Calculated properties

r²SCAN predicts that Cd7Sn3 [C2/m] has an average DOS within approximately ±0.2 eV of the Fermi level of 0.348 states/eV per atom.
PBEsol predicts that a (11-20)-oriented trigonal CoAu2AgIn surface [P3m1] (8.7 Å film) has an average DOS within approximately ±0.2 eV of the Fermi level of 0.886 states/eV per atom, a spin polarization near EF of -56.98 % and a max. atomic spin moment ms of 1.593 Bohr magnetons.
BEEF-vdW gives orthorhombic ScNi4Al [Cmmm] an average DOS within approximately ±0.2 eV of the Fermi level of 0.600 states/eV per atom.
r²SCAN predicts that monoclinic Hf2PtNiSi4 [Pm] has an average DOS within approximately ±0.2 eV of the Fermi level of 0.256 states/eV per atom.
r²SCAN gives monoclinic Nb2PdSe4 [C2/m] (on the lattice of Nb2PdTe4) (remark: doubtful: a control may not isolate what it is meant to, or may not be quite as described) an average DOS within approximately ±0.2 eV of the Fermi level of 0.271 states/eV per atom.
MS0 predicts that tetragonal TaNi5Al4 [P4/mmm] has an average DOS within approximately ±0.2 eV of the Fermi level of 0.531 states/eV per atom.
r²SCAN predicts that YNiIn2 [Cmcm] has an average DOS within approximately ±0.2 eV of the Fermi level of 0.438 states/eV per atom.
vdW-DF3-opt1 predicts that a (11-20)-oriented trigonal Rh2Au3Zn4 surface [P-3m1] (8.6 Å film) has an average DOS within approximately ±0.2 eV of the Fermi level of 0.353 states/eV per atom.